Computed values

Crystal; Symmetry; Theory; Neel temperature [K]; Mean field temperature [K]; Curie Weiss temperature [K]
orthorhombic Co₂ZnNaF₈; #65; r2SCAN+U; 15; 167; 149